Simulation summary

Ga4Se7S (P1) by PET-OMAD-S (machine-learned potential) → unit cell volume 287.1 Å³, number of formula units Z 1
B$_{4}$Cr$_{3}$ (Immm, orthorhombic) by optB86b-vdW → unit cell volume 110.9 Å³, number of atoms in the cell 14
Ni$_{3}$Te$_{2}$ (P2$_{1}$/m, monoclinic) by SevenNet-l3i5 (machine-learned potential) → volume of the conventional unit cell 174.9 Å³, number of formula units Z 2
Pb$_{3}$Pt$_{2}$ (P$\bar{3}$m1, trigonal) by LDA → unit-cell volume (5 atoms) 116.2 Å³, volume per atom 23.24 Å³
B20 ruthenium monosilicide by PBE → cell volume 106.1 Å³, number of atoms in the cell 8
AgLiTi$_{4}$ (P4/mmm, tetragonal) by MACE-MPA-0 (machine-learned potential) → unit cell volume (Z = 1) 106.5 Å³
CoFeGaO$_{4}$ (Imma, orthorhombic) by r2SCAN+U → cell volume (28 atoms) 293.4 Å³
titanium dioxide (TiO$_{2}$) (P3$_{1}$21, trigonal) by GFN1-xTB (tight binding) → cell volume V (9 atoms) 153.2 Å³
TlMnO3 (R-3) by r2SCAN+U → unit cell volume (hexagonal axes, Z = 6) 346.2 Å³
CuIn$_{3}$La$_{3}$Pt$_{2}$ (P$\bar{6}$2m, hexagonal) by HSE06 → unit cell volume 214.5 Å³, number of formula units Z 1
ordered Sc$_{0.6}$Al$_{0.2}$In$_{0.2}$N (Imm2, orthorhombic) by MACE-MPA-0 (machine-learned potential) → conventional cell volume 224.3 Å³, number of atoms in the cell 20
Ba$_{4}$CaZn (P4/mmm, tetragonal) by LDA → unit cell volume 241.0 Å³, number of formula units Z 1